First-principles data

Formula  Symmetry  Method  D(EF) [per eV per atom]
Nb2CoAl3  P63/mmc  r2SCAN  0.63